First-principles data

When rhombohedral LaGaTe2 (lanthanum gallium telluride) (R-3m) is calculated with r²SCANh, the unit-cell volume (hexagonal axes, Z = 3) is 418.4 Å³ and the volume per atom is 34.87 Å³. When rhombohedral CsLaIn2Br6 (cesium lanthanum indium bromide) (R3) is calculated with AM05, the volume of the unit cell (hexagonal axes) is 1300 Å³, the number of atoms in the cell is 30 and the volume per atom is 43.33 Å³. When rhombohedral Cs4ZnSb2 (cesium zinc antimonide) (R-3m) is calculated with GGA-PBEsol, the unit cell volume (hexagonal axes) is 1066 Å³, the number of atoms in the cell is 21 and the volume per atom is 50.78 Å³. When cubic Pb4GeSn3 (P-43m) is calculated with TM, the volume of the unit cell is 290.0 Å³ and the number of formula units Z is 1. We ran r²SCAN+rVV10 on RbCuF3 (P4/mbm) and found that its unit cell volume is 138.3 Å³ and its number of atoms in the cell is 10. We ran HSE on tetragonal Zn4PSeSBr (I-4) and found that its unit cell volume is 361.9 Å³ and its number of atoms in the cell is 16. We ran MACE-MPA-0 (machine-learned potential) on cubic Nd-Ni-Ag compound NdNi4Ag (F-43m) and found that its volume of the conventional unit cell (Z = 4) is 356.9 Å³ and its volume per atom is 14.87 Å³. When ErYSeO6 (P312) is calculated with r²SCAN+rVV10, the unit cell volume is 113.7 Å³ and the number of atoms in the cell is 9. When monoclinic Hf-Co-Ga compound Hf3CoGa3 (C2/m) is calculated with r²SCAN, the unit-cell volume is 481.3 Å³, the number of atoms in the cell is 28 and the volume per atom is 17.19 Å³. When rhombohedral ordered In0.4Ga0.6P (R3m) is calculated with PET-OMAD-S+D3(BJ) (machine-learned potential), the unit cell volume (hexagonal axes, 30 atoms) is 647.3 Å³. When triclinic MgBiSbF12 (P1) is calculated with r²SCAN+D3(BJ), the volume of the unit cell (Z = 1) is 198.7 Å³. When monoclinic Ta-W-Ru-Rh compound TaWRu4Rh2 (C2/m) is calculated with GGA-PBEsol, the unit cell volume (16 atoms) is 225.1 Å³. When Pd5Pt (P4/mmm) is calculated with PET-OMAD-S (machine-learned potential), the unit cell volume (6 atoms) is 87.57 Å³ and the volume per atom is 14.59 Å³. We ran GGA-PBEsol on tetragonal Ba-Sr-Ca-Cd compound Ba2SrCa7Cd2 (I4mm) and found that its unit-cell volume is 949.0 Å³, its number of atoms in the cell is 24 and its volume per atom is 39.54 Å³. When rhombohedral LiMnCrCl6 (lithium manganese chromium chloride) (R3) is calculated with GGA-PBE, the volume of the conventional unit cell (hexagonal axes, Z = 3) is 591.6 Å³. We ran GGA-PBEsol on TiNbCN (P4/mmm) and found that its conventional cell volume (4 atoms) is 40.92 Å³. We ran LDA on rhombohedral Y2TeH4 (R-3m) and found that its unit-cell volume (hexagonal axes, 21 atoms) is 272.9 Å³. When monoclinic Ba2Sr3CaS6 (barium strontium calcium sulfide) (C2/m) is calculated with r²SCAN+rVV10, the volume of the unit cell is 679.9 Å³ and the number of formula units Z is 2. When tetragonal HfZr2NbO8 (hafnium zirconium niobium oxide) (I4/mmm) is calculated with GGA-PBEsol, the volume of the conventional unit cell (24 atoms) is 253.8 Å³ and the volume per atom is 10.57 Å³. We ran r²SCAN+rVV10 on rhombohedral RbNpSe2 (rubidium neptunium selenide) (R-3m) and found that its conventional cell volume (hexagonal axes) is 384.6 Å³ and its number of formula units Z is 3. We ran r²SCAN on tetragonal PdSe (palladium selenide) (P4_2/m) and found that its volume of the unit cell (16 atoms) is 320.8 Å³ and its volume per atom is 20.05 Å³. When orthorhombic Ca-Rh-In compound CaRhIn2 (Pnma) is calculated with r²SCAN, the cell volume (Z = 8) is 712.3 Å³. We ran rSCAN on xenotime YPO4 (I41/amd) and found that its conventional cell volume (Z = 4) is 284.8 Å³ and its volume per atom is 11.87 Å³. We ran GGA-PBEsol on rhombohedral Li-Y compound Li9Y (R-3m) and found that its unit cell volume (hexagonal axes, 30 atoms) is 666.3 Å³ and its volume per atom is 22.21 Å³. We ran SCAN+rVV10 on tetragonal LaSb (lanthanum antimonide) (P4/mmm) and found that its unit-cell volume (Z = 1) is 59.63 Å³ and its volume per atom is 29.82 Å³. We ran HSE on tetragonal Sc-Pd-Ga-Sn compound Sc6Pd2GaSn3 (I4mm) and found that its cell volume is 495.8 Å³ and its number of formula units Z is 2. When Sc6CoTe2 (P-62m) is calculated with GGA-PBEsol, the unit cell volume (Z = 1) is 187.5 Å³. When trigonal Ti2NS2 (P-3m1) is calculated with vdW-DF-cx, the unit cell volume is 72.00 Å³ and the number of formula units Z is 1. We ran r²SCAN on cubic BaAs2O6 (P4_132) and found that its unit-cell volume (Z = 4) is 474.1 Å³. When orthorhombic Ag-Sn compound AgSn (Cmcm) is calculated with HISS, the volume of the conventional unit cell (Z = 4) is 176.5 Å³ and the volume per atom is 22.06 Å³. We ran PET-OMAD-S+D3(BJ) (machine-learned potential) on monoclinic ScVAs2Br2 (Pm) and found that its unit-cell volume is 125.1 Å³, its number of formula units Z is 1 and its volume per atom is 20.85 Å³. When hexagonal LaAl2B (lanthanum aluminum boride) (P6_222) is calculated with MACE-MPA-0 (machine-learned potential), the volume of the conventional unit cell (12 atoms) is 225.0 Å³.